Computed values

H-Si(NH)-S-Si-Cl dimer structure at +0.5% strain / PBE / strain and crowding energy E_strain+crowding 1.50 eV per dimer